Within DFT-r2SCAN, Zn2RhMg (No. 123) is found to have a small-sphere absorption in water over the 400–700 nm range of 23 μm²/μm³ and a small-sphere absorption in water over the 700–1350 nm range of 4.7 μm²/μm³.

Within DFT-r2SCAN, Al3Pd2RhHf3 (No. 189) is found to have a shear modulus μ of 37.2 GPa, a Young modulus of 103 GPa, a Poisson's ratio of 0.39, a density ρ of 10 g/cm^3, a bulk modulus of 157 GPa and a universal elastic anisotropy index of 2.8.